At the HSE06 level, LiO2 [P42/mnm] shows a unit cell volume of 60.35 Å³ and a number of atoms in the cell of 6.